Computed values

AgSnSb [P3m1], -0.5% biaxial strain in the (0001) plane
functional: r²SCAN
D(E) averaged from about 0.2 eV below to about 0.2 eV above EF: 0.412 states/eV per atom
average Fermi velocity: 8.727 10⁵ m/s
strain energy per atom: 0.161 meV atom⁻¹
half-trace of the in-plane stress tensor (compression negative): -0.205 GPa

manganese niobium oxide (Mn2Nb2O7) [C2/m]
functional: HSE
calculated Eg: 3.6 eV

Co70Fe12B18 glass (at.%)
functional: r²SCAN
remark: a learned potential made the glass
harmonic heat capacity at 500 K: 0.473 J g⁻¹ K⁻¹
harmonic heat capacity at 600 K: 0.481 J g⁻¹ K⁻¹

sodium barium phosphide (NaBaP) [P4/nmm]
functional: GGA-PBEsol
lowest zone-centre optic mode frequency (negative when imaginary): 65.87 cm^-1
Tr(κL)/3 at 300 K: 2.103 W/m·K
phonon thermal conductivity κph in the plane normal to c at 300 K: 2.280 W/m·K
c-axis component of the lattice thermal conductivity tensor at 300 K: 1.749 W/m·K
average lattice thermal conductivity of the isotopically pure crystal at 300 K: 2.107 W/m·K

intermetallic YMgSn [Pnma]
functional: r²SCAN
site-projected magnetic moment of Y: 0.22 μB
site-projected magnetic moment of Mg: 0.03 μB
site-projected magnetic moment of Sn: -0.04 μB

thallium vanadium bromide (TlV2Br6) [C2/m]
functional: HSE
calculated Eg: 0.9 eV

CaMnTi(PO4)3 [Cc]
functional: r²SCAN+U
conduction-band density-of-states effective mass: 1.5 m_e
effective conduction band density of states (300 K): 4.7e+19 cm^-3
energy offset of the next same-spin conduction band: 0.49 eV
separation between the spin-up and spin-down conduction band minima: 1.01 eV
hole effective mass: 2.2 m_e
effective hole mass for density of states calculations: 1.6 m_e

Cs2MgNp2Se6 [C2/m]
functional: r²SCAN+rVV10 shifted to the HSE06 gap
calculated optical absorption onset relative to Eg: 0.04 eV
direct-transition absorption onset at α = 10 × 10⁴ cm⁻¹: 3.18 eV
direct absorption coefficient at 589 nm: 0.00 per μm
theoretical maximum power conversion efficiency of a 0.5 μm thick solar cell from direct absorption: 13.8 %

gadolinium ruthenium oxide (GdRuO3) [Pnma]
functional: r²SCAN
Weiss temperature θW: 3.7 K

Si2CGe [Fmm2], -2.4% uniaxial strain along [001]
functional: r²SCAN
lowest zone-centre optic mode frequency (negative when imaginary): 159.5 cm^-1

barium zinc bismuth antimonide (Ba2ZnBiSb) [Cmc21], free carriers (electrons)
functional: HSE06 + spin-orbit coupling
S (300 K, doping 1e+18 cm⁻³): -207 uV/K
S (300 K, doping 1e+19 cm⁻³): -83 uV/K
S (300 K, doping 1e+20 cm⁻³): -60 uV/K

barium calcium gold silicide (BaCaAuSi3) [Fmmm]
functional: r²SCAN
electronic DOS at the Fermi energy: 0.18 per eV per atom

iron silicide (Fe2Si3) [P-4c2]
functional: r²SCAN
ΔHf: -0.2 eV per atom

rubidium thallium selenide (RbTlSe) [P3m1]
functional: r²SCAN+rVV10
number of 4p electrons per rubidium atom in filled states: 6.0
occupied Rb 4p band centre relative to the VBM: -11.17 eV
number of 6s electrons per thallium atom in filled states: 1.8
occupied Tl 6s band centre relative to the VBM: -4.84 eV
number of 6p electrons per thallium atom in filled states: 1.4
number of 4p electrons per selenium atom in filled states: 4.8

Cu2Al2Te3S (110) [C2], Cu termination above Te, from the bulk band edges
functional: r²SCAN+rVV10
surface EA: 3.5 eV

La8Ti [I4/mmm]
functional: r²SCAN
site-projected magnetic moment of Ti: 2.16 μB